Calculated properties

According to AMSET without the carriers' screening of phonons (r²SCAN's bands fitted to HSE06's, with spin-orbit coupling), Zr2N2S (P63/mmc) has a relative contribution of polar optical phonons to hole scattering in the pure crystal at 600 K of 100 %, an AMSET p-type PF_best/PF_worst at 600 K and the optimal doping for the best axis of 1.1, a (S²σ)_max for hole doping along the highest-PF axis (AMSET, T = 600 K) of 4.2 μW/(cm K²), a hole conductivity σ_p from AMSET (10¹⁹ holes/cm³, 600 K) of 48 S/cm and a μ_p from AMSET at 600 K and 10¹⁹ holes/cm³ of 30 cm²/(V s).